{"formula": "LaCoNiGa₅", "sg": "Imm2, No. 44", "xc": "r2SCAN+rVV10", "unit cell volume (Z = 2) [Å³]": 265.7, "volume per atom [Å³]": 16.60}
{"formula": "Pd₂Ge", "sg": "P4/nmm, No. 129", "xc": "r2SCAN", "volume of the conventional unit cell (Z = 2) [Å³]": 93.08}
{"formula": "Y₄Pt₂N", "sg": "Fd3̄m, No. 227", "xc": "PBEsol", "conventional cell volume [Å³]": 2231, "number of atoms in the cell": 112, "volume per atom [Å³]": 19.92}
{"formula": "LiMnO2", "sg": "Fddd", "xc": "PBEsol", "cell volume V [Å³]": 576.3, "number of formula units Z": 16, "volume per atom [Å³]": 9.005}
{"formula": "BiN₂F₅", "sg": "Immm, No. 71", "xc": "PBEsol+D3", "remark": "doubtful: it relaxed to a cell whose proportions differ from the given one's by over 8%", "conventional cell volume [Å³]": 247.5, "number of formula units Z": 2}
{"formula": "Ni2CuGa", "sg": "P4/mmm", "xc": "optB88-vdW", "unit cell volume (Z = 1) [Å³]": 46.90}
{"formula": "InGaAs₂", "sg": "Pmn2₁, No. 31", "xc": "PET-OMat-S (machine-learned potential)", "cell volume V (8 atoms) [Å³]": 212.9}
{"formula": "CoHf(BO3)2", "sg": "R-3", "xc": "HSE06", "unit cell volume (hexagonal axes) [Å³]": 296.4, "number of atoms in the cell": 30}